{"compound": "AgCuGa2Te3Se", "space_group": "P1, triclinic", "method": "SevenNet-0 (machine-learned potential)", "unit cell volume (Z = 1) [Å³]": 227.4, "volume per atom [Å³]": 28.42}